DFT results

Compound	Symmetry	Functional	Average on-site plus induced spin moment μs per Cr [Bohr magnetons]
CrPrTeO₆	P-31c, No. 163	r²SCAN+U	3